Simulation summary

With PET-MAD-S 1.6 (machine-learned potential), we obtain for Ba₂AgLiTe₂F₂ [P4̄m2] a cell volume of 199.5 Å³ and a number of formula units Z of 1.
With DFT (r2SCAN), we obtain for SrSc₂In₂ [P4/mbm] a cell volume (Z = 2) of 261.8 Å³.
Calculations on MgBe₂As₂ [P3̄m1] with PBEsol+D3 yield a cell volume (Z = 1) of 76.70 Å³ and a volume per atom of 15.34 Å³.
Calculations on GaVO₄ [C2/m] with DFT (r2SCAN) yield a cell volume of 271.5 Å³ and a number of formula units Z of 4.